At the DFT-PBEsol level, Mg2Sc2MoWO8 [C2/m] (remark: not the ground state) shows a min. optical phonon freq. at Γ (imag. as negative) of -364.4 cm^-1. According to DFT (r2SCAN), La2Tl2SSe3 [#156] has a min. optical phonon freq. at Γ (imag. as negative) of 29.59 cm^-1, an average high-frequency dielectric constant of 6.719, a directionally averaged long-wavelength refractive index of 2.592 and a birefringence (ne − no) of 0.045. At the SevenNet-l3i5 (machine-learned potential) level, W2B3 [Imm2] shows a min. optical phonon freq. at Γ (imag. as negative) of 87.26 cm^-1. According to DFT-PBEsol, Cs2SnCl3I [#107] (remark: doubtful) has a min. optical phonon freq. at Γ (imag. as negative) of 15.73 cm^-1. At the MACE-MPA-0 (machine-learned potential) level, Hf4NiGe [#97] shows a min. optical phonon freq. at Γ (imag. as negative) of 60.62 cm^-1. According to hybrid DFT (HSE06), CuAlTe2 [#122] has a min. optical phonon freq. at Γ (imag. as negative) of 58.47 cm^-1. According to MACE-MPA-0 (machine-learned potential), WMo2Mn [F-43m] has a min. optical phonon freq. at Γ (imag. as negative) of 164.8 cm^-1. At the EAM (force field) level, Zr2Co2Ni [#71] shows a min. optical phonon freq. at Γ (imag. as negative) of 70.32 cm^-1.